Simulation summary

PBEsol with the coupling to phonons predicts that FeB-type YNi [Pnma] has a Sommerfeld coefficient γ of 5.64 mJ/(mol K²).